## Ba2CaCuMn2F14 (space group C2/c)
r2SCAN+U results
conduction-band effective mass: 40.00 m0

## Ca3GeN3 (space group R-3)
HSE06 results
conduction-band effective mass: 0.80 m0